Simulation summary

Compound, Symmetry, Theory, ρλ figure of merit along the worst transport axis [×10⁻¹⁶ Ω m²]
VFe3Si4, R3, r²SCAN, 59.4